First-principles data

Crystal  Space group  Case  Method  Result
intermetallic MoRh2Ir  Ama2, no. 40  -  r²SCAN  calculated band gap with spin-orbit coupling 0.00 eV
tungsten molybdenum boride WMoB2  Pmc2_1, no. 26  -  r²SCAN  calculated band gap with spin-orbit coupling 0.00 eV
ScInSi2O7  C2/m, no. 12  randomly mixed alloy  HSE  calculated band gap with spin-orbit coupling 5.49 eV; calculated gap bowing 1.20 eV
thallium cerium bromide TlCeBr6  R-3, no. 148  -  r2SCAN+rVV10  calculated band gap with spin-orbit coupling 0.00 eV
rhodium platinum antimonide RhPt3Sb4  P2/m, no. 10  -  r²SCAN  calculated band gap with spin-orbit coupling 0.00 eV
plutonium tin oxide PuSnO  P4/nmm, no. 129  -  r²SCAN  calculated band gap with spin-orbit coupling 0.00 eV
Sb3TeSe6  P2_1/m, no. 11  -  HSE  calculated band gap with spin-orbit coupling 0.00 eV
HfSbS4  C2/m  -  r2SCAN+rVV10  calculated band gap with spin-orbit coupling 0.00 eV
tantalum iron silicide Ta2Fe3Si  P6_3/mmc, no. 194  -  r²SCAN  calculated band gap with spin-orbit coupling 0.00 eV
CmPdCuSi2  I-4m2, no. 119  -  r²SCAN  calculated band gap with spin-orbit coupling 0.00 eV
platinum bismuth antimonide PtBiSb  P2_13, no. 198  -  HSE  calculated band gap with spin-orbit coupling 0.00 eV
hafnium titanium palladium arsenide Hf2TiPd4As4  Pm, no. 6  -  r²SCAN  calculated band gap with spin-orbit coupling 0.00 eV
(Bi0.25Sb0.75)2MgO6  P4_2/mnm, no. 136  randomly mixed alloy  HSE  calculated band gap with spin-orbit coupling 2.28 eV; calculated gap bowing 2.17 eV
rubidium plutonium niobium sulfide Rb3Pu3NbS8  R-3m, no. 166  -  r2SCAN+rVV10  calculated band gap with spin-orbit coupling 0.00 eV
intermetallic VRhIr  Cmcm, no. 63  -  r²SCAN  calculated band gap with spin-orbit coupling 0.00 eV
intermetallic Sr2GaSnBi  Pmmn, no. 59  -  r2SCAN+rVV10  calculated band gap with spin-orbit coupling 0.00 eV
La12Mo11ReON35  P1, no. 1  -  HSEsol  calculated band gap with spin-orbit coupling 1.15 eV; density 5.98 g/cm³; energy above competing phases 90 meV/atom
gold titanium nitride AuTi4N3  P6_3/mmc, no. 194  -  HSE  calculated band gap with spin-orbit coupling 0.00 eV
MnGeTe4  P2/m, no. 10  -  r2SCAN+rVV10  calculated band gap with spin-orbit coupling 0.00 eV
lanthanum yttrium antimonide LaY5Sb6  C2/m, no. 12  -  HSE  calculated band gap with spin-orbit coupling 0.00 eV
intermetallic Mg2Pd3Sn  R-3m, no. 166  -  HSE  calculated band gap with spin-orbit coupling 0.00 eV
cesium manganese plutonium fluoride Cs2Mn3PuF12  C2/m, no. 12  -  r2SCAN+U  calculated band gap with spin-orbit coupling 0.00 eV
Ca0.892Mg0.108O  Fm-3m, no. 225  randomly mixed alloy  HSE  calculated band gap with spin-orbit coupling 5.46 eV; calculated least direct gap 5.92 eV; calculated gap bowing 4.61 eV
tin telluride SnTe3  P4/mmm, no. 123  -  HSE  calculated band gap with spin-orbit coupling 0.00 eV
intermetallic Sr3CaSn12  P4/mmm, no. 123  -  r²SCAN  calculated band gap with spin-orbit coupling 0.00 eV
intermetallic Fe2Pd5Pt  Pbam, no. 55  -  r²SCAN  calculated band gap with spin-orbit coupling 0.00 eV
V4ZnSnC2  P-6m2  -  r²SCAN  calculated band gap with spin-orbit coupling 0.00 eV
intermetallic La6PtGa2  P-62m, no. 189  -  r²SCAN  calculated band gap with spin-orbit coupling 0.00 eV
intermetallic Pt9InGa2  P4/mmm, no. 123  -  r²SCAN  calculated band gap with spin-orbit coupling 0.00 eV
intermetallic Sr2MgAg4Sn3  P-4m2, no. 115  -  r²SCAN  calculated band gap with spin-orbit coupling 0.00 eV
intermetallic NiPt2Zn4  R-3m, no. 166  -  r²SCAN  calculated band gap with spin-orbit coupling 0.00 eV
Ti0.75Hf0.25O2  Pbca, no. 61  randomly mixed alloy  HSE  calculated band gap with spin-orbit coupling 4.13 eV; calculated gap bowing 1.51 eV